Calculated properties

According to r2SCAN+rVV10, C36H26Cl2N2O8 (P-1) has a field gradient Vzz (N) of 2.41 ×10²¹ V/m², a field gradient's asymmetry (N) of 0.48, a quadrupole coupling size (N) of 1.19 MHz, a highest NQR line (N) of 1.04 MHz, a field gradient Vzz (Cl) of 34.2 ×10²¹ V/m² and a field gradient's asymmetry (Cl) of 0.15.

According to r2SCAN+rVV10, Ag2CuAsSe4 (I-4) has a computed band gap of 0.00 eV.

According to r2SCAN0, aragonite-type lead carbonate has a computed least direct gap of 5.79 eV. When it is measured, the band gap is 4.4 eV.

According to r2SCAN+rVV10, In4BiAs3 (P-43m) (remark: only rough, in a semimetal) has a ratio of the second-greatest to the greatest of the three principal plasma energies of 1.

At the DFT (r2SCAN) level, orthorhombic Mg6AuGa5 (Cmmm) shows an interband ε2 (3 eV) of 15 and an interband ε2 (5 eV) of 2.3.

According to r2SCAN+U, orthorhombic Ca2LaMn3O9 (Pnma) has a net moment of 0.67 μB/atom.

According to hybrid DFT (HSE06), trigonal Hf2Ni3CuAl2 (P3m1) has a density of states within about 0.2 eV of the Fermi level of 0.242 states/eV per atom.

At the r2SCAN, against HSE06's band edges level, interstitial N in HgCdSeS (R3m) shows a defect's donor level, below the conduction-band bottom of 0.23 eV and a defect's deepest level, from the nearer band edge of 0.23 eV.

At the DFT (r2SCAN) level, hexagonal PdAs (P6_3/mmc) shows a unscreened plasma energy of free electrons of 6.71 eV, a least unscreened plasma energy over polarisations of 6.42 eV, a lowest plasmon of 8.07 eV, a plasmonic quality −ε1/ε2 at 633 nm of 1.1, a sunlight absorbed by an opaque piece of 28 % and a daylight through a 10 nm film of 29 %.

According to DFT (r2SCAN), Ca2N (Fd-3m) has a states at the Fermi level of 0.060 per eV per atom.

At the PET-MAD-S 1.6 (machine-learned potential) level, a neutral C vacancy (site 1 of 6) in TiTa4NbC6 (P3m1) (48-atom cell, from the pure elements) shows a defect formation energy of 1.01 eV.

According to r2SCAN+U, triclinic Cr2Ti3V(PO4)6 (P1) has a volume of 12.4 Å³/atom.

At the DFT (r2SCAN) level, monoclinic LaEr3S6 (P2_1/m) shows an electron Frohlich coupling of 1.57, an electron polaron binding of 60 meV, an electron polaron mass of 0.95 m_e, a hole Frohlich coupling of 1.58, a hole polaron binding of 60 meV and a hole polaron mass of 0.89 m_e.

According to r2SCAN+rVV10, MgZr2SnO6 (R-3) has a density of 4.84 g/cm³, an energy above competing phases of 141 meV/atom and a cohesive energy of 6.47 eV/atom.

At the r2SCAN+U level, monoclinic Y5Mo2O12 (C2) shows an energy above hull of 0.0 meV/atom and a density of 5.48 g/cm³.

According to DFT (r2SCAN), tetragonal Sc4Sn2N (I4/mmm) (remark: the magnetic order is undecided) has a largest atomic moment of 0.09 μB, a magnetisation of 0.05 T, a size of the spin polarisation at Fermi level of 40 % and a lead of parallel spins over the best other order of 0.0 meV per magnetic atom.

According to r2SCAN+U, tetragonal Sr3FeTiO7 (I4mm) has a width of hyperbolic range of 0.52 eV and a mean interband ε2 from 800 to 2500 nm of 1.1.

According to r2SCAN+U shifted to the HSE06 gap, ZnV3O(PO4)3 (P21) has a computed onset above band gap of 0.00 eV, an onset of direct absorption at 10 per μm of 2.78 eV, a direct absorption at 589 nm of 0.00 per μm and an efficiency of an ideal solar cell 0.5 μm thick by direct absorption of 15.6 %.

At the DFT (r2SCAN) level, tetragonal Co2GaGe (P4/mmm) shows an energy of formation of -0.06 eV/atom.

According to DFT (r2SCAN), hexagonal Nb3Se4 (P6_3/m) (600 K) (remark: metallic, and in good metals electrons carry most of the heat; by r2SCAN, their part is 1.9 W/(m K) at 300 K; the lattice part leaves out scattering by electrons, so may be too high) has a lattice thermal conductivity of 2.4 W/(m K), an isotopically pure lattice thermal conductivity of 2.4 W/(m K), a lattice thermal conductivity in 100 nm grains of 1.9 W/(m K), a lattice thermal diffusivity of 1.3 mm²/s, an isochoric heat capacity of 1.85 MJ/(m³ K) and a heat capacity weighted anharmonic linewidth percent of frequency of 2.0.

At the DFT (r2SCAN) level, monoclinic Bi6ZrO8(PO4)2 (C2) (remark: signs depend on the cell's orientation) shows an ions' part of the Pockels coefficient (r43) of 3.40 pm/V, an ions' part of the Pockels coefficient (r61) of 2.31 pm/V, an ions' part of the Pockels coefficient (r32) of 1.72 pm/V, an ions' part of the Pockels coefficient (r12) of 0.96 pm/V, an ions' part of the Pockels coefficient (r22) of 0.69 pm/V and an ions' part of the Pockels coefficient (r52) of -0.36 pm/V.

According to hybrid DFT (HSE06), tetragonal CsKRb2Mg4P4 (I4mm) ((100)-plane biaxial strain: +2%) has a computed band gap of 2.08 eV.

According to DFT (r2SCAN), trigonal BaPtNpO6 (P312) has an effective density of valence states at 300 K of 1.7e+20 per cm³, a distance to the next valence band of its spin of 0.00 eV and a distance to the valence top of the other spin of 0.01 eV.

According to r2SCAN+rVV10, orthorhombic Mg2RhBi5 (Cmcm) has a mean Bader charge (Mg) of 1.52 e, a mean Bader charge (Rh) of -1.43 e and a mean Bader charge (Bi) of -0.32 e.

According to r2SCAN with the gap of HSE06, with independent particles, rhombohedral lutetium carbodiimide (R32) has a film's extinction coefficient k at 193 nm of 0.82 and a film's refractive index n at 193 nm of 2.21.

According to DFT (r2SCAN), orthorhombic Zr4CuGa3 (Pmm2) has a mean Bader basin volume (Zr) of 16.4 Å³, a mean Bader basin volume (Cu) of 20.3 Å³ and a mean Bader basin volume (Ga) of 21.7 Å³.

At the DFT (r2SCAN) level, Ba2Pd3Ga4Sn (P-4m2) shows an interband ε2 (3 eV) of 8.2 and an interband ε2 (5 eV) of 5.4.

At the r2SCAN+rVV10 level, monoclinic metaarsenic acid (P2_1/c) shows a net moment of 0.00 μB/atom.

At the DFT (r2SCAN) level, K2Hg2TeO6 (C2/m) shows an electrons per atom (filled shells, Te 5p) of 1.3, a band centre from the valence band top (filled shells, Te 5p) of -5.28 eV, an electrons per atom (filled shells, O 2p) of 5.1 and a band centre from the valence band top (filled shells, O 2p) of -2.64 eV.

At the DFT (r2SCAN) level, half-Heusler VCoGe shows a shear modulus of 100 GPa and a Young's modulus of 256 GPa.

At the r2SCAN+U level, monoclinic Ba3Mn2TaO9 (C2/m) shows a log moment slope with log volume of 0.51 and a hydrostatic bulk modulus of 151 GPa.

According to hybrid DFT (HSE06), tetragonal Ni2PdIn (P4/mmm) (remark: doubtful: it relaxed to a cell whose proportions differ from the given one's by over 8%) has a density of states within about 0.2 eV of the Fermi level of 0.382 states/eV per atom, a spin polarisation near the Fermi level of -20.46 % and a largest spin moment on one atom of 0.862 μB.